[hybrid DFT (HSE06)] ZnNi2V2O8 in Cmce (remark: another spin order may be lower): total spin moment = 4.00 μB/formula unit
[r²SCAN+U+rVV10] CsMnMoCl6 in P312: total magnetic moment per formula unit = 8.00 μB
[DFT (r2SCAN)] Fe3Ni in P4/mmm: net magnetic moment = 9.27 μB/formula unit
[DFT (LDA)] L12 Ni3Fe: magnetic moment per formula unit = 4.57 μB